First-principles data

Al<sub>2</sub>ZnSe<sub>2</sub>S<sub>2</sub> (Imma) by r²SCAN -> unit cell volume (28 atoms) 546.3 Å³, volume per atom 19.51 Å³
Ag<sub>2</sub>CaSe<sub>2</sub> (P-3m1) by r²SCAN+rVV10 -> unit cell volume (Z = 1) 113.7 Å³, volume per atom 22.73 Å³
ZnMg<sub>3</sub>O<sub>4</sub> (Pm-3m) by PBE+D4 -> unit cell volume (8 atoms) 78.21 Å³
OsPuH<sub>5</sub> (Cmcm) by r²SCAN -> unit cell volume (28 atoms) 256.8 Å³, volume per atom 9.170 Å³
BaPdH6 (R-3m) by PET-MAD-S 1.6 (machine-learned potential) -> unit cell volume (hexagonal axes) 287.9 Å³, number of atoms in the cell 24, volume per atom 12.00 Å³
Sn<sub>3</sub>Ti<sub>5</sub>C<sub>3</sub> (R3m) by r²SCAN -> unit cell volume (hexagonal axes) 494.0 Å³, number of atoms in the cell 33
Sc<sub>2</sub>PbSe<sub>4</sub> (R-3m) by r²SCAN -> unit cell volume (hexagonal axes) 554.0 Å³, number of atoms in the cell 21, volume per atom 26.38 Å³
In<sub>2</sub>LaKCl<sub>6</sub> (R3) by MACE-MPA-0 (machine-learned potential) -> unit cell volume (hexagonal axes, 30 atoms) 1105 Å³
Sn2SiGe (P63mc) by GFN1-xTB (tight binding) -> unit cell volume 222.7 Å³, number of formula units Z 2
ZnCdMgO<sub>3</sub> (Cm) by PBE -> unit cell volume 329.5 Å³, number of atoms in the cell 24
Mg5VO6 (P2/m) by r²SCAN+U -> unit cell volume (12 atoms) 113.2 Å³
Zn<sub>2</sub>Ru<sub>2</sub>SrB (P4/mmm) by r²SCAN -> unit cell volume 100.1 Å³, number of formula units Z 1